BEEF-vdW predicts that Ga2MoHf3 (P2/m) has a volume of the unit cell of 110.5 Å³ and a number of atoms in the cell of 6.

DFT (r2SCAN) gives Sc6B (P-31m) a volume of the unit cell (7 atoms) of 161.0 Å³ and a volume per atom of 23.00 Å³.

DFT (r2SCAN) gives Ba2GeSiP4 (Cmc21) a volume of the unit cell of 856.6 Å³ and a number of formula units Z of 4.

r2SCAN+SOC predicts that CdFr2H4 (I4/mmm) has a volume of the unit cell (14 atoms) of 300.0 Å³ and a volume per atom of 21.43 Å³.

DFT-PBEsol gives zinc-blende ZnS a volume of the unit cell of 153.2 Å³, a number of formula units Z of 4 and a volume per atom of 19.15 Å³.

DFT (r2SCAN) predicts that SnBrF (Ama2) has a volume of the unit cell of 331.3 Å³ and a number of atoms in the cell of 12.

DFT (r2SCAN) gives In2NiIr2Zr3Mg (Amm2) a volume of the unit cell (18 atoms) of 330.4 Å³ and a volume per atom of 18.35 Å³.

vdW-DF-cx predicts that cubic perovskite NbBaO3 (Pm-3m) has a volume of the unit cell of 69.28 Å³ and a number of formula units Z of 1.

revPBE gives Pt3Ho (Pm-3m) a volume of the unit cell (Z = 1) of 70.44 Å³.

BLYP gives TlLaSeTe (R3m) a volume of the unit cell (hexagonal axes) of 461.4 Å³, a number of atoms in the cell of 12 and a volume per atom of 38.45 Å³.

r2SCAN+rVV10 predicts that CuGd2CsSe3S (Cmcm) has a volume of the unit cell (32 atoms) of 850.6 Å³.

DFT (r2SCAN) predicts that Zr3Rh (Cmcm) has a volume of the unit cell of 333.8 Å³, a number of atoms in the cell of 16 and a volume per atom of 20.86 Å³.